We ran DFT-r2SCAN on Mo2W (No. 2) and found that its elastic modulus c11 is 451 GPa, its elastic modulus c12 is 209 GPa, its elastic modulus c13 is 208 GPa, its elastic modulus c22 is 466 GPa, its elastic modulus c23 is 189 GPa and its elastic modulus c33 is 465 GPa.
We ran DFT-r2SCAN on Ca2InGaS5 (Cmc21) and found that its elastic modulus c11 is 135 GPa, its elastic modulus c12 is 34.9 GPa, its elastic modulus c13 is 23.7 GPa, its elastic modulus c22 is 55.4 GPa, its elastic modulus c23 is 51.3 GPa and its elastic modulus c33 is 63.1 GPa.